formula; space group; theory; bulk modulus K calculated within the RPA [GPa]
ThWB₄; Cmmm; the RPA on the bulk modulus (on r²SCAN's orbitals); 246
CuZn₂AlSe₄; I4̄2m; the RPA on the bulk modulus (on r²SCAN's orbitals); 68.8